Computed values

Ba₃Sr₂La₁₀Al₆Mo₄O₃₅ in #71, (101) facet by r2SCAN -> surface energy σ 1.50 J m-2
CaNb2Ru3 in P4/mmm by r2SCAN -> average QTAIM atomic volume of Ca 13.0 Å³, average QTAIM atomic volume of Nb 13.0 Å³, average QTAIM atomic volume of Ru 21.5 Å³